When the Ir<sub>3</sub>Be–amorphous HfO<sub>2</sub> interface is calculated with DFT-r2SCAN (remark: a learned potential made the glass; this method failed a lab check: effective work function on HfO₂), the effective work function of the metal on the dielectric is 4.467 eV. When the crystalline Ru<sub>3</sub>Ta–amorphous Al<sub>2</sub>O<sub>3</sub> interface, with 2 O/nm² at the interface is calculated with DFT-r2SCAN (remark: a learned potential made the glass; this method failed its lab check), the effective work function of the metal on the dielectric is 4.688 eV. We ran DFT-r2SCAN on the CrY–amorphous ZrO<sub>2</sub> interface (remark: a learned potential made the glass; this method failed a lab check: effective work function on HfO₂) and found that its effective work function of the metal on the dielectric is 3.568 eV. When crystalline Zr3Mo on amorphous HfO2 is calculated with DFT-r2SCAN (remark: a learned potential made the glass; this method failed its lab check), the effective work function of the metal on the dielectric is 3.676 eV. We ran DFT-r2SCAN on the crystalline NbPt–amorphous Al<sub>2</sub>O<sub>3</sub> interface, with 4.5 O/nm² at the interface (remark: a learned potential made the glass; this method failed its lab check) and found that its effective work function of the metal on the dielectric is 4.702 eV. When the largely disordered IrZr–amorphous Al<sub>2</sub>O<sub>3</sub> interface, with 4.5 O/nm² at the interface is calculated with DFT-r2SCAN (remark: a learned potential made the glass; this method failed its lab check), the effective work function of the metal on the dielectric is 4.150 eV.